When Cu3W13 (Amm2, No. 38) is calculated with PET-MAD-S 1.6 (machine-learned potential), the cell volume is 489.5 Å³ and the number of formula units Z is 2.
We ran r2SCAN+rVV10 on tetragonal InTe (I4/mcm, No. 140) and found that its cell volume is 512.8 Å³ and its number of atoms in the cell is 16.
We ran r2SCAN+D3(BJ) on CSe (Pnma, No. 62) and found that its cell volume is 217.6 Å³ and its number of formula units Z is 4.
When Pb3C2Ge (P3m1, No. 156) is calculated with LDA, the cell volume is 256.8 Å³ and the number of formula units Z is 2.
We ran r²SCAN on Sr2ZrTiO6 (Fm-3m, No. 225) and found that its cell volume is 521.4 Å³, its number of formula units Z is 4 and its volume per atom is 13.03 Å³.
We ran r²SCAN on TiSb2 (I4/mcm) and found that its cell volume (12 atoms) is 260.2 Å³.
When Ta2Se5 (Pmmn, No. 59) is calculated with HSE06+D3, the cell volume is 465.7 Å³ and the number of atoms in the cell is 14.
We ran PET-MAD-S 1.6 (machine-learned potential) on Si2N2O (Cmc2_1, No. 36) and found that its cell volume is 238.0 Å³ and its number of formula units Z is 4.